Computed values

- rutile MnF2 (space group P42/mnm): PBE+U (remark: in its own antiferromagnetic order) total magnetic moment 0.00 μB/formula unit
- monoclinic Y7ScO12 (space group C2/c, #15): r2SCAN+rVV10 total magnetic moment 0.00 μB/formula unit
- orthorhombic LaYSnTe7 (space group Amm2, #38): optB86b-vdW total magnetic moment 0.00 μB/formula unit
- tetragonal Cu2InTe2 (space group I4/mmm, #139): r2SCAN+rVV10 total magnetic moment 0.00 μB/formula unit
- tetragonal NbW8Cr (space group P4/mmm, #123): r²SCAN total magnetic moment 0.00 μB/formula unit
- tetragonal FeCu2Pt (space group P4/mmm, #123): rev-vdW-DF2 (remark: another spin order may be lower) total magnetic moment 3.45 μB/formula unit
- tetragonal Co5Al (space group P4/mmm, #123): LDA (VWN) total magnetic moment 7.11 μB/formula unit
- orthorhombic VRuPdAu (space group Pmmm, #47): LDA total magnetic moment 0.34 μB/formula unit
- tetragonal lithium manganese orthosilicate (space group I-42m, #121): r2SCAN+U total magnetic moment 0.00 μB/formula unit
- tetragonal Mn4Co3Ni (space group P4/mmm, #123): r²SCAN total magnetic moment 17.10 μB/formula unit
- (NH4)2Mn(SO4)F3 (space group P21/c): r2SCAN+U+rVV10 total magnetic moment 0.00 μB/formula unit
- trigonal barium zinc niobium oxide (space group P-3m1, #164): r²SCAN total magnetic moment 0.00 μB/formula unit
- InSiSe3 (space group P-31m): r2SCAN+rVV10 total magnetic moment 0.00 μB/formula unit
- hexagonal V7Cu3B2C6 (space group P6/mmm, #191): GGA-PBE total magnetic moment 0.00 μB/formula unit
- ZnIn2SnP4 (space group I-4): r²SCAN total magnetic moment 0.00 μB/formula unit
- monoclinic K2GeSe2 (space group P2_1/m, #11): r2SCAN+rVV10 total magnetic moment 0.00 μB/formula unit